Simulation summary

When intermetallic NbRuPd in P63/mmc, hexagonal is calculated with MACE-MPA-0 (machine-learned potential), the E_f is -0.18 eV atom⁻¹.